DFT (r2SCAN) predicts that Ba3AgTeO6F (P21/m) has a net magnetic moment of 0.00 μB per formula unit.